DFT results

tetragonal MgTaTi (space group P4/nmm) | DFT-r2SCAN | phonon-limited resistivity at 300 K: 49.9 μΩ cm
tetragonal Pd₄Ti (space group I4/m), lattice parameters set to TiCu₄ values | DFT-PBEsol | phonon-limited resistivity at 300 K: 33.8 μΩ cm
tetragonal AgGa₂LaZn (space group I4̄m2) | DFT-PBEsol | phonon-limited resistivity at 300 K: 14.8 μΩ cm
orthorhombic CuNi₂Ti (space group Pmmn) | DFT-r2SCAN | phonon-limited resistivity at 300 K: 14.0 μΩ cm
LaRh2Si2 (space group I4/mmm) | DFT-r2SCAN | phonon-limited resistivity at 300 K: 24.0 μΩ cm
rhombohedral IrNi₃Sc₂ (space group R3̄m) | DFT-PBEsol | phonon-limited resistivity at 300 K: 34.5 μΩ cm
FeB-type NiY | DFT-r2SCAN | phonon-limited resistivity at 300 K: 35.0 μΩ cm
Pt2Cu (space group P63/mmc) | DFT-PBEsol | phonon-limited resistivity at 300 K: 6.3 μΩ cm
orthorhombic NiP₃Si₂ (space group Imm2) | DFT-r2SCAN | phonon-limited resistivity at 300 K: 34.0 μΩ cm
trigonal CNb₂STe (space group P3m1) | PBEsol + SOC | phonon-limited resistivity at 300 K: 100.0 μΩ cm
trigonal Ge₇Mg₂Ni₉ (space group P3̄m1) | DFT-r2SCAN | phonon-limited resistivity at 300 K: 24.5 μΩ cm
tetragonal GeSbTi (space group P4/nmm) | DFT-r2SCAN | phonon-limited resistivity at 300 K: 25.0 μΩ cm
monoclinic GaZnZr (space group C2/m) | DFT-r2SCAN | phonon-limited resistivity at 300 K: 26.7 μΩ cm
trigonal C₂HfNTi₂ (space group P3m1) | DFT-PBEsol | phonon-limited resistivity at 300 K: 12.3 μΩ cm